First-principles data

LuMn2Sn2 (space group I4/mmm), on the lattice of LuMn2Ge2; DFT (r2SCAN); mean nearest-neighbor separation: 2.607 Å; mean distance d_avg of the 5 nearest atoms from the Sn site: 2.493 Å
ZnGeAs2(110)/SrF2(110); r2SCAN+rVV10; work of interfacial separation: 0.62 J/m²; d_min (film–substrate): 1.95 Å; interface dipole barrier: 2.28 eV
La1 Ni2 Si2 (space group I4/mmm, No. 139), (103) slab, no spin; DFT (r2SCAN); surface energy σ: 1.24 J/m²
Li2 Nb4 O11 (space group C2/m, No. 12); r2SCAN+rVV10; Nb–O nearest-neighbor distance: 1.76 Å; Li–O nearest-neighbor distance: 1.89 Å
Bi2In4S9(100)/In4Se3(100); r2SCAN+rVV10; work of interfacial separation: 0.421 J/m²; d_min (film–substrate): 2.66 Å; interface dipole barrier: -0.432 eV
Mn2 O6 Sn1 Tl1 (space group P1, No. 1); r2SCAN+U; spacing between the uppermost valence band and the next one of like spin: 0.09 eV
Ba3 In1 P3 (space group Pnma, No. 62); r2SCAN+rVV10; hull distance: 0.0 meV/atom; cohesive energy of the solid: 4.01 eV/atom; mass density: 4.71 g/cm³
CaCu5-type ThCo5; r2SCAN+SOC; magnetocrystalline anisotropy K: 4.19 MJ/m³; anisotropy energy E_ani: 0.44 meV per magnetic atom; anisotropy field: 11 T; κ (magnetic hardness): 2.39; theoretical maximum energy product: 183 kJ/m³; spin-only saturation magnetization μ₀M_s: 0.96 T; vs experimental value: magnetic anisotropy constant = 2.6 MJ/m³ (298 K), saturation moment per atom = 0.783 μB (0 K)
Ce1 Np1 S4 (space group P4/mmm, No. 123); DFT (r2SCAN); ab-plane effective electron mass: 13 m0; me* along c: 34 m0
Al2 Ba1 Ga2 Sr1 (space group P4mm, No. 99); DFT (r2SCAN); C11: 81.4 GPa; C12: 17.6 GPa; C13: 20.8 GPa; C33: 38.3 GPa; C44: 26.8 GPa; C66: 40.6 GPa
Ag1 Au1 Zn1 Zr1 (space group F-43m, No. 216); DFT (r2SCAN); shear modulus G: 30.0 GPa; tensile modulus: 83.7 GPa; Poisson's ratio: 0.39; mass density: 10.9 g/cm³; hydrostatic bulk modulus: 132 GPa; AU: 4.2
Ca1 Cd2 In1 (space group Cmcm, No. 63); DFT (r2SCAN); CIELAB lightness L*: 85; CIELAB a* (+ red, − green): -1; yellowness (b*): -1; CIELAB chroma: 2